Computed values

formula  symmetry  method  resistivity–mean free path product along the worst axis [×10⁻¹⁶ Ω m²]
ordered BaGa$_2$Sn$_{0.5}$Ge$_{1.5}$  No. 115  r²SCAN  112
Y2TaRh4Ge3  P-4m2  r²SCAN  87.6